Computed values

Compound & Symmetry & Functional & Result \\
\hline
rhombohedral VMo₄ & R3̄m & PET-OMat-S (machine-learned potential) & conventional cell volume (hexagonal axes) 229.3 Å³; number of atoms in the cell 15 \\
Sc2PdRh & P4/mmm & r2SCAN+rVV10 & cell volume (4 atoms) 68.49 Å³; volume per atom 17.12 Å³ \\
KLi4NBr2 & R-3m & DFT (PBEsol) & volume of the unit cell (hexagonal axes, Z = 3) 428.1 Å³; volume per atom 17.84 Å³ \\
PaCu2Ge2 & C2/m & DFT (r2SCAN) & volume of the unit cell (10 atoms) 169.2 Å³ \\
tetragonal Ag₂HgSnS₄ & I4̄2m & DFT (r2SCAN) & volume of the conventional unit cell (Z = 2) 395.6 Å³ \\
tetragonal CrNi₁₄As & P4/mmm & DFT (r2SCAN) & unit-cell volume 173.6 Å³; number of formula units Z 1 \\
monoclinic Sc₅Hf & C2/m & DFT (r2SCAN) & cell volume (Z = 2) 294.2 Å³; volume per atom 24.52 Å³ \\
orthorhombic SiS₂ & - & rev-vdW-DF2 & cell volume 290.0 Å³; number of atoms in the cell 12 \\
monoclinic Cs₂LaLuO₄ & C2/m & r2SCAN+rVV10 & unit cell volume 306.9 Å³; number of formula units Z 2 \\
Ba2BiNbO6 & I4/m & DFT (PBEsol) & volume of the unit cell 309.3 Å³; number of formula units Z 2 \\
rhombohedral Nd₂Ho₂Ir₃ & R3̄m & DFT (r2SCAN) & volume of the conventional unit cell (hexagonal axes, Z = 3) 487.6 Å³; volume per atom 23.22 Å³ \\
monoclinic GaSCl & P2₁/m & PET-OMat-S+D3(BJ) (machine-learned potential) & volume of the conventional unit cell 144.3 Å³; number of formula units Z 2 \\
monoclinic Cs₂LuInBr₆ & P2₁/c & r2SCAN+rVV10 & unit cell volume (Z = 2) 764.6 Å³ \\
monoclinic TiPtO₄ & C2/m & rev-vdW-DF2 & unit cell volume 142.6 Å³; number of formula units Z 2 \\
trigonal KGeP & P3m1 & DFT (PBEsol) & unit cell volume (Z = 1) 74.28 Å³ \\
Y3AsO7 & Cmcm & DFT (r2SCAN) & cell volume (44 atoms) 544.7 Å³; volume per atom 12.38 Å³ \\
tetragonal Li₂InGaS₄ & I4̄ & HSEsol & volume of the conventional unit cell 335.0 Å³; number of atoms in the cell 16 \\
cubic ScB₃N₄ & P4̄3m & MACE-MPA-0 (machine-learned potential) & unit-cell volume (8 atoms) 62.36 Å³ \\
orthorhombic CrCo₂ & Cmcm & DFT (r2SCAN) & volume of the unit cell 132.8 Å³; number of atoms in the cell 12; volume per atom 11.07 Å³ \\
orthorhombic BaMg₃Ga₂ & Immm & DFT (r2SCAN) & unit cell volume 591.4 Å³; number of atoms in the cell 24 \\
rhombohedral CdHgZn₂S₄ & R3m & Stillinger-Weber (force field) & cell volume (hexagonal axes, 24 atoms) 533.5 Å³ \\
tetragonal Nb₅Te₄ & I4/m & DFT (PBE) & unit cell volume (18 atoms) 399.6 Å³ \\
orthorhombic InGaAl₃P₅ & Imm2 & DFT (PBEsol) & unit-cell volume (20 atoms) 426.1 Å³ \\
trigonal Si₄Ge₃Sn & P3m1 & DFT (PBEsol) & volume of the unit cell 179.9 Å³; number of formula units Z 1 \\